First-principles data

lanthanum bismuth sulfide (La$_{3}$BiS$_{6}$) (P2$_{1}$/m) by r2SCAN meta-GGA → volume 24.9 Å³ per atom
potassium cobalt neptunium sulfide (KCoNpS$_{3}$) (P2$_{1}$/m) by r2SCAN meta-GGA → states at the Fermi level per eV per atom of its element (Co 3d) 0.34, states at the Fermi level per eV per atom of its element (Np 6d) 0.032, states at the Fermi level per eV per atom of its element (Np 5f) 0.67, states at the Fermi level per eV per atom of its element (S 3p) 0.025
Cu$_{4}$ZnFeGe$_{2}$S$_{8}$ (Amm2) by r2SCAN meta-GGA → isochoric specific heat at 298 K 0.462 J/(g K)
rock-salt SrO (Fm$\bar{3}$m), conduction electrons by HSE06 + spin-orbit coupling → Seebeck coefficient at 600 K (doping 1e+18 per cm³) -604 μV/K, Seebeck coefficient at 600 K (doping 1e+19 per cm³) -407 μV/K, Seebeck coefficient at 600 K (doping 1e+20 per cm³) -216 μV/K, Seebeck coefficient at 600 K (doping 1e+21 per cm³) -70 μV/K
NaUSiO$_{5}$ (C2/c) by r2SCAN+U → electrons per atom (filled shells, O 2p) 4.9, band centre from the valence band top (filled shells, O 2p) -3.07 eV
francium thallium nickel fluoride (FrTlNiF$_{6}$) (Imma) by HSE06 hybrid DFT → theoretical least direct gap 3.11 eV, theoretical band gap with spin-orbit coupling 3.06 eV
CaAl$_{2}$ intermetallic (P6$_{3}$/mmc) by r2SCAN meta-GGA → nearest neighbours (Al–Al) 2.74 Å, nearest neighbours (Ca–Al) 3.07 Å
calcium magnesium germanide (CaMgGe) (Pnma), 600 K by r2SCAN meta-GGA → frequency below which heat is carried in 100 nm grains (50%) 77 cm-1, frequency below which heat is carried in 100 nm grains (90%) 140 cm-1